DFT results

| crystal | symmetry | theory | result |
|---|---|---|---|
| Ta2CrMn | P4/mmm | SevenNet-0 (machine-learned potential) | unit cell volume 58.01 Å³; number of formula units Z 1 |
| Na3AlP2 | Ibam, #72 | r2SCAN | volume of the unit cell (Z = 4) 532.6 Å³ |
| CaInAsO | P63mc, #186 | r2SCAN | conventional cell volume 170.4 Å³; number of formula units Z 2; volume per atom 21.29 Å³ |
| CuGa31Sb8As24 | R3m, #160 | r2SCAN+rVV10 | unit cell volume (hexagonal axes) 4573 Å³; number of atoms in the cell 192 |